Formula & Symmetry & System & Method & Remark & Impurity solution energy relative to its pure element [eV] \\
\hline
Pt$_2$Sn$_3$ & P6$_3$/mmc & isolated Mn solute atom & r²SCAN & it replaces Sn; with a chemical potential of -0.13 eV for the replaced atom & -0.28 \\